DFT results

Zr7Pt3 (P63mc) / r²SCAN / volume-specific absorption cross-section σ_abs/V of a small sphere in H₂O (400–700 nm) 17 μm²/μm³ / volume-specific absorption cross-section σ_abs/V of a small sphere in H₂O (700–1350 nm) 4.4 μm²/μm³
Mg2NbB6 (P6/mmm) / r²SCAN / volume-specific absorption cross-section σ_abs/V of a small sphere in H₂O (400–700 nm) 13 μm²/μm³ / volume-specific absorption cross-section σ_abs/V of a small sphere in H₂O (700–1350 nm) 3.1 μm²/μm³
BiTi2Se6 (C2/m) / r2SCAN+rVV10 / volume-specific absorption cross-section σ_abs/V of a small sphere in H₂O (400–700 nm) 14 μm²/μm³ / volume-specific absorption cross-section σ_abs/V of a small sphere in H₂O (700–1350 nm) 4.9 μm²/μm³
Ti2NiRh2 (Cmc21) / r²SCAN / volume-specific absorption cross-section σ_abs/V of a small sphere in H₂O (400–700 nm) 8.9 μm²/μm³ / volume-specific absorption cross-section σ_abs/V of a small sphere in H₂O (700–1350 nm) 3.4 μm²/μm³
Sc3ZrTi2N6 (C2/m) / r²SCAN / volume-specific absorption cross-section σ_abs/V of a small sphere in H₂O (400–700 nm) 26 μm²/μm³ / volume-specific absorption cross-section σ_abs/V of a small sphere in H₂O (700–1350 nm) 16 μm²/μm³
Mg2Pd4Pt2B (I4/mmm) / r²SCAN / volume-specific absorption cross-section σ_abs/V of a small sphere in H₂O (400–700 nm) 18 μm²/μm³ / volume-specific absorption cross-section σ_abs/V of a small sphere in H₂O (700–1350 nm) 3.6 μm²/μm³
ordered Zr0.5Ti1.5As (I4mm) / r²SCAN / volume-specific absorption cross-section σ_abs/V of a small sphere in H₂O (400–700 nm) 17 μm²/μm³ / volume-specific absorption cross-section σ_abs/V of a small sphere in H₂O (700–1350 nm) 5.1 μm²/μm³
Pd4CuAu (P4/mmm) / r²SCAN / volume-specific absorption cross-section σ_abs/V of a small sphere in H₂O (400–700 nm) 19 μm²/μm³ / volume-specific absorption cross-section σ_abs/V of a small sphere in H₂O (700–1350 nm) 3.9 μm²/μm³
TaMnCo4 (F-43m) / r²SCAN / volume-specific absorption cross-section σ_abs/V of a small sphere in H₂O (400–700 nm) 12 μm²/μm³ / volume-specific absorption cross-section σ_abs/V of a small sphere in H₂O (700–1350 nm) 4.1 μm²/μm³
SrPdSn6 (Amm2) / r²SCAN / volume-specific absorption cross-section σ_abs/V of a small sphere in H₂O (400–700 nm) 12 μm²/μm³ / volume-specific absorption cross-section σ_abs/V of a small sphere in H₂O (700–1350 nm) 3.1 μm²/μm³
RhPd2Bi (P4/mmm) / r²SCAN / volume-specific absorption cross-section σ_abs/V of a small sphere in H₂O (400–700 nm) 10 μm²/μm³ / volume-specific absorption cross-section σ_abs/V of a small sphere in H₂O (700–1350 nm) 3.0 μm²/μm³
Y2Mg2In (R-3m) / r²SCAN / volume-specific absorption cross-section σ_abs/V of a small sphere in H₂O (400–700 nm) 23 μm²/μm³ / volume-specific absorption cross-section σ_abs/V of a small sphere in H₂O (700–1350 nm) 7.2 μm²/μm³
TaMnGaC (P63mc) / r²SCAN / volume-specific absorption cross-section σ_abs/V of a small sphere in H₂O (400–700 nm) 12 μm²/μm³ / volume-specific absorption cross-section σ_abs/V of a small sphere in H₂O (700–1350 nm) 4.7 μm²/μm³
Ca3IrZn3 (C2/m) / r²SCAN / volume-specific absorption cross-section σ_abs/V of a small sphere in H₂O (400–700 nm) 26 μm²/μm³ / volume-specific absorption cross-section σ_abs/V of a small sphere in H₂O (700–1350 nm) 6.5 μm²/μm³
Zr6RhGa (R-3) / r²SCAN / volume-specific absorption cross-section σ_abs/V of a small sphere in H₂O (400–700 nm) 14 μm²/μm³ / volume-specific absorption cross-section σ_abs/V of a small sphere in H₂O (700–1350 nm) 3.5 μm²/μm³
ordered SrMg1.5Zn0.5Sn2 (P-4m2) / r²SCAN / volume-specific absorption cross-section σ_abs/V of a small sphere in H₂O (400–700 nm) 9.6 μm²/μm³ / volume-specific absorption cross-section σ_abs/V of a small sphere in H₂O (700–1350 nm) 7.3 μm²/μm³
Ti4ZnSnN2 (P-6m2) / r²SCAN / volume-specific absorption cross-section σ_abs/V of a small sphere in H₂O (400–700 nm) 16 μm²/μm³ / volume-specific absorption cross-section σ_abs/V of a small sphere in H₂O (700–1350 nm) 5.1 μm²/μm³
Mg4Cu2In3 (C2/m) / r²SCAN / volume-specific absorption cross-section σ_abs/V of a small sphere in H₂O (400–700 nm) 9.3 μm²/μm³ / volume-specific absorption cross-section σ_abs/V of a small sphere in H₂O (700–1350 nm) 3.3 μm²/μm³
Ti5MnGa2 (I4/mmm) / r²SCAN / volume-specific absorption cross-section σ_abs/V of a small sphere in H₂O (400–700 nm) 12 μm²/μm³ / volume-specific absorption cross-section σ_abs/V of a small sphere in H₂O (700–1350 nm) 4.3 μm²/μm³
Ta3Pd2 (I4/mmm) / r²SCAN / volume-specific absorption cross-section σ_abs/V of a small sphere in H₂O (400–700 nm) 11 μm²/μm³ / volume-specific absorption cross-section σ_abs/V of a small sphere in H₂O (700–1350 nm) 4.9 μm²/μm³
Ti3TaMn2 (P4/mmm) / r²SCAN / volume-specific absorption cross-section σ_abs/V of a small sphere in H₂O (400–700 nm) 11 μm²/μm³ / volume-specific absorption cross-section σ_abs/V of a small sphere in H₂O (700–1350 nm) 5.1 μm²/μm³
HfTi2Si (Cmcm) / r²SCAN / volume-specific absorption cross-section σ_abs/V of a small sphere in H₂O (400–700 nm) 16 μm²/μm³ / volume-specific absorption cross-section σ_abs/V of a small sphere in H₂O (700–1350 nm) 4.4 μm²/μm³
ordered CaPd2Sb0.5As1.5 (P-4m2) / r²SCAN / volume-specific absorption cross-section σ_abs/V of a small sphere in H₂O (400–700 nm) 29 μm²/μm³ / volume-specific absorption cross-section σ_abs/V of a small sphere in H₂O (700–1350 nm) 5.4 μm²/μm³
YCu6Si2 (P4/mmm) / r²SCAN / volume-specific absorption cross-section σ_abs/V of a small sphere in H₂O (400–700 nm) 21 μm²/μm³ / volume-specific absorption cross-section σ_abs/V of a small sphere in H₂O (700–1350 nm) 5.3 μm²/μm³
HfCuGe2 (P4/nmm) / r²SCAN / volume-specific absorption cross-section σ_abs/V of a small sphere in H₂O (400–700 nm) 14 μm²/μm³ / volume-specific absorption cross-section σ_abs/V of a small sphere in H₂O (700–1350 nm) 4.9 μm²/μm³
HfCoPdZn (F-43m) / r²SCAN / volume-specific absorption cross-section σ_abs/V of a small sphere in H₂O (400–700 nm) 18 μm²/μm³ / volume-specific absorption cross-section σ_abs/V of a small sphere in H₂O (700–1350 nm) 5.7 μm²/μm³
CaRh3Si2 (P6/mmm) / r²SCAN / volume-specific absorption cross-section σ_abs/V of a small sphere in H₂O (400–700 nm) 23 μm²/μm³ / volume-specific absorption cross-section σ_abs/V of a small sphere in H₂O (700–1350 nm) 3.6 μm²/μm³
LaAg2GaSn (P4/nmm) / r²SCAN / volume-specific absorption cross-section σ_abs/V of a small sphere in H₂O (400–700 nm) 20 μm²/μm³ / volume-specific absorption cross-section σ_abs/V of a small sphere in H₂O (700–1350 nm) 7.1 μm²/μm³
Ca3PtN (Pnma) / r²SCAN / volume-specific absorption cross-section σ_abs/V of a small sphere in H₂O (400–700 nm) 14 μm²/μm³ / volume-specific absorption cross-section σ_abs/V of a small sphere in H₂O (700–1350 nm) 14 μm²/μm³
Hf4PdGa3 (Pmm2) / r²SCAN / volume-specific absorption cross-section σ_abs/V of a small sphere in H₂O (400–700 nm) 19 μm²/μm³ / volume-specific absorption cross-section σ_abs/V of a small sphere in H₂O (700–1350 nm) 6.1 μm²/μm³
Y3Ru2Al9 (Immm) / r²SCAN / volume-specific absorption cross-section σ_abs/V of a small sphere in H₂O (400–700 nm) 14 μm²/μm³ / volume-specific absorption cross-section σ_abs/V of a small sphere in H₂O (700–1350 nm) 4.4 μm²/μm³
Sr2Ag4Ga3Ge (P-4m2) / r²SCAN / volume-specific absorption cross-section σ_abs/V of a small sphere in H₂O (400–700 nm) 30 μm²/μm³ / volume-specific absorption cross-section σ_abs/V of a small sphere in H₂O (700–1350 nm) 3.7 μm²/μm³